Computed values

At the r2SCAN+rVV10 level, Ag4TiTe4 (P-43m) shows a magnetization M of 0.00 Bohr magnetons per atom.
According to DFT (PBEsol), MgZnSnO4 (Imma) ((001) in-plane biaxial strain of +1.6%) has an energy relative to the unstrained structure of 2.386 meV atom⁻¹ and a mean in-plane stress σ∥ (positive = tensile) of 2.163 GPa.
Experimentally, SiC (zincblende, F-43m) at ambient pressure has an electron mass of 0.31 m_e. According to GFN1-xTB (tight binding), 3C-SiC (F-43m) (at 10 GPa) has a me* of 0.42 m_0.
According to PBE+D3(BJ), a sheet of Pd3P2S8 (P-3m1) (1 layer) has a cleaving energy of 0.43 J/m2.
According to DFT (PBEsol), ZrSb (Fm-3m) has a C44 of 16.54 GPa, a Voigt-Reuss-Hill Poisson ratio ν_VRH of 0.321, a polycrystalline P-wave velocity of 4.596 km/s, a polycrystalline shear wave velocity of 2.359 km/s and a Debye temperature from elastic wave velocities of 272.2 K.
According to DFT (PBEsol), RuIrGeSi (P4mm) has a mean ρ0 × λ over crystal directions of 10.07 10⁻¹⁶ Ω m², an in-plane ρ0 × λ (⊥ c) of 10.16 10⁻¹⁶ Ω m², a ρλ figure of merit for c-axis transport of 9.883 10⁻¹⁶ Ω m², a Voigt-Reuss-Hill Poisson ratio ν_VRH of 0.381, a polycrystalline P-wave velocity of 5.158 km/s and a polycrystalline shear wave velocity of 2.265 km/s.
Measurements on MnCl2 (R-3m) find a formation enthalpy of -482.3 kJ/mol, or -1.666 eV/atom (298 K). According to r2SCAN+U, MnCl2 (P-3m1) has an enthalpy of formation of -1.64 eV per atom.
According to r2SCAN+rVV10, Cs4Ti4Ge3O16 (R3m) has an enthalpy of formation of -2.63 eV per atom.
According to r2SCAN+rVV10, zirconium monoarsenide (P63/mmc) has a D_calc of 6.65 g/cm^3, an energy relative to competing phases of 67 meV atom⁻¹, an energy of cohesion of 5.81 eV per atom and a DOS(EF) of 0.53 per eV per atom.
At the VASP (HSE06 on PBE+U geometries) level, Ca in a 4 nm thick Ga24In12N36 layer shows a defect energy level relative to the valence band maximum of 0.4976 eV, a classical barrier for electron capture of 0.577 eV, a base-10 logarithm of the SRH lifetime τ_SRH of -3.87 s and a log₁₀ of the internal quantum efficiency at a current density of 10 A/cm² of 1.89 %.
According to DFT (r2SCAN), BaFeAlTe4 (Imm2) has a D_calc of 5.13 g/cm^3, an energy relative to competing phases of 201 meV atom⁻¹ and an energy of cohesion of 3.45 eV per atom.
At the G0W0@HSE06 level, cubic perovskite AgNiF3 (Pm-3m) (start: HSE06) shows a bandgap from single-shot GW on top of HSE06 of 5.01 eV, a G0W0/HSE06 lowest spin-allowed direct bandgap of 5.07 eV, a splitting between majority- and minority-spin conduction band edges in HSE06-based G0W0 of 0.00 eV and an energy separation between spin-up and spin-down valence band maxima from one-shot GW on HSE06 of 0.00 eV.
According to DFT (r2SCAN), KNiPO4·H2O (Pmn21) has a D_calc of 3.27 g/cm^3, an energy relative to competing phases of -14 meV atom⁻¹ and an energy of cohesion of 4.60 eV per atom.
At the DFT (PBEsol) level, Si substituting for Ga (next to 2 As and 2 P) in Ga2Al2As3P (Pm) (1 in 8) shows a substitutional energy of 1.34 eV.
At the PET-OMat-S (machine-learned potential) level, nickel selenide (P63/mmc) (cell parameters taken from NiS) shows a bulk modulus of 227 GPa.
According to r2SCAN+rVV10, BaSrAl8Te14 (C2) has a D_calc of 4.29 g/cm^3, an energy relative to competing phases of 91 meV atom⁻¹ and an energy of cohesion of 3.61 eV per atom.
At the DFT (PBE) level, RbPrSe2 (R-3m) (remark: 4f moments left out) shows a magnetization M of 0.00 Bohr magnetons per atom.
At the DFT (PBEsol) level, YScInN3 (P3m1) shows a bulk modulus of 185 GPa.
According to DFT (r2SCAN), Pt3Ge (I4/mcm) has a solar absorptivity of a planar surface of 42 %, a −Re(ε)/Im(ε) at a wavelength of 633 nm of 0.00, a reflectance (633 nm) of 58 % and a daylight transmittance at a film thickness of 10 nm of 15 %.
According to VASP (PBEsol), a crystal of silicon grown at 1200 °C with gallium impurities at a density of 10^17 cm⁻³ (remark: in holes, at the solubility limit) has a log10 of the doping limit in cm⁻³ of 20.35.
At the DFT (r2SCAN) level, antiperovskite Fe3CuN shows an energy relative to competing phases of 67 meV atom⁻¹ and a DOS(EF) of 0.63 per eV per atom.
According to r2SCAN+D4, Si(SO4)2 (R-3c) has an enthalpy of formation of -1.71 eV per atom.
At the DFT (PBE) level, the (110) surface of MgSc2Al (Fm-3m) (4.9 Å film) shows a density of states N(E) averaged over approximately EF ± 0.2 eV of 1.484 states/eV per atom.
At the GLLB-SC level, magnesite (magnesium carbonate) shows an orientationally averaged effective hole mass (harmonic average) of 3.401 m_0.